Crystal, Symmetry, Case, Functional, Remark, Result
BaGeF, R-3m, -, r2SCAN, -, ΔH_f -2.4 eV atom⁻¹
Y2Pt5Cu5, Pmmm, -, r2SCAN, -, L* 82; a* value 0.00; color parameter b* 6; chroma in the CIE L*a*b* colour space 6
MgP2, P43212, "(100) surface, ending in 2 P over Mg, from the bulk band edges", HSE06, -, surface EA 3.6 eV
Zr2MnPd9, "P4/mmm, tetragonal", -, r2SCAN, -, net magnetization 0.4 μ_B/atom
Rb3AgCr2O8, "P-3m1, trigonal", -, r2SCAN, -, VB1–VB2 splitting 0.00 eV
CaAg(111) (Cmcm)/Nb3Te4(11-20) (P63/m) interface, -, -, r2SCAN+rVV10, -, work of separation 1.12 J/m2; minimum distance across the interface d_min 2.82 Å; work function difference (CaAg minus Nb3Te4) -1.33 eV
Ca2MnAl3, "R-3m, rhombohedral", (21-31) face, r2SCAN, -, WF 3.3 eV
Pt2SbTe3, P-3m1, -, r2SCAN+rVV10, -, platinum 5d density of states at the Fermi energy per eV per platinum atom 0.13; antimony 5s density of states at the Fermi energy per eV per antimony atom 0.024; antimony 5p density of states at the Fermi energy per eV per antimony atom 0.67; tellurium 5s density of states at the Fermi energy per eV per tellurium atom 0.019; tellurium 5p density of states at the Fermi energy per eV per tellurium atom 0.26
Sr3InAlSi2, "Imm2, orthorhombic", "(010) face, 4.8 Å slab", r2SCAN+SOC, -, WF 2.5 eV
Ru2Ge, Immm, -, OFR2, -, ΔH_f 0.1 eV atom⁻¹
Ba2Cu5Ga4, "Fmmm, orthorhombic", -, r2SCAN, -, L* 80; a* value 1; color parameter b* 4; chroma in the CIE L*a*b* colour space 4
Li2O, Fm-3m, +1.6% uniaxial strain along [110], PBEsol, -, lowest optical-branch frequency at the BZ center (negative for an imaginary mode) 420.1 cm^-1; directionally averaged lattice thermal conductivity κ_L at 300 K 17.96 W/m-K; average κ_L at 300 K (isotopically pure) 18.45 W/m-K
RbBiCoCl6, "C2, monoclinic", -, HSE06, -, calculated band gap 4.1 eV
Mg2ScWO6, P1, -, r2SCAN+U and HSE06, signs depend on the cell's orientation, d11 coefficient 0.6 pC/N; d12 coefficient 0.5 pC/N; d13 coefficient 0.5 pC/N; d14 coefficient -1.5 pC/N; d15 coefficient 8.0 pC/N; d16 coefficient -5.9 pC/N
Al5As4Sb, I-4m2, -1% uniaxial strain along [001], GFN1-xTB (tight binding), -, average volume per atom 22 A^3/atom
BaSi2B2O8, "Pnma, orthorhombic", hole carriers, r2SCAN + spin-orbit coupling, "The holes are so heavy that they may hop rather than move in bands, which the calculation assumes", maximum PF/τ at 300 K 6.1 ×10¹⁰ W/(m K² s); maximum PF/τ at 600 K 6.0 ×10¹⁰ W/(m K² s); maximum PF/τ at 900 K 5.8 ×10¹⁰ W/(m K² s)
LaYCo2, "Pmc21, orthorhombic", -, r2SCAN, -, avg. Bader vol. (La) 25.8 Å³; avg. Bader vol. (Y) 19.0 Å³; avg. Bader vol. (Co) 23.8 Å³
CuCr2O4H, "P-6m2, hexagonal", -, r2SCAN+U, -, absolute value of the nuclear quadrupole coupling constant of chromium 5.17 MHz; frequency of the uppermost Cr NQR line 2.63 MHz; electric field gradient (EFG) V_zz at hydrogen nuclei 0.44 ×10²¹ V/m²; H quadrupolar asymmetry parameter η_Q 0.01; absolute value of the nuclear quadrupole coupling constant of hydrogen 0.031 MHz; frequency of the uppermost H NQR line 0.023 MHz
Ni(001) on Sr-ended SrHfO3(010) (orthorhombic perovskite structure), -, -, r2SCAN+rVV10, this method failed a lab check: a work of adhesion's change between two substrates, work of separation 1.36 J/m2; work of adhesion (limited to the metal's work of cohesion) 1.36 J/m2; angle of contact 122 °
Ag2MgO2, "Aem2, orthorhombic", -, r2SCAN, -, net magnetization 0.0 μ_B/atom
C12H40As2Mn3N8S8, "P-1, triclinic", -, r2SCAN+rVV10, -, exfoliation energy (E_exf) 11.1 meV Å⁻²; exfoliation energy 11 meV per atom; monolayer ionization energy 3.88 eV; electron affinity of an isolated layer 2.70 eV
SrLa2Co, "R3m, rhombohedral", -, r2SCAN, -, "Drude plasma frequency 2.68 eV; v_F,rms 3.76 ×10⁵ m/s; figure of merit ρ_0λ 26.9 ×10⁻¹⁶ Ω m²; ħω_p,min 2.65 eV; largest intraband plasma frequency 2.70 eV; resistivity scaling figure of merit ρλ for the best axis 26.0 ×10⁻¹⁶ Ω m²"
MnAl2, "Cmcm, orthorhombic", "(131) face, outermost layer MnAl2, subsurface MnAl2", r2SCAN, -, local moment on the manganese atoms nearest the surface 3.52 μ_B
Na3BeAlSi2O8, "P21212, orthorhombic", evaluated at temperature T = 300 K, r2SCAN, -, phonon thermal conductivity 4.0 W/m-K; isotopically pure lattice thermal conductivity 4.0 W/m-K; phonon thermal conductivity for a grain size of 100 nm 2.8 W/m-K; lattice thermal diffusivity α_L 1.7 mm²/s; ρc_v 2.33 MJ/(m³ K); anharmonic phonon linewidth as a percentage of phonon frequency (weighted by heat capacity) 2.6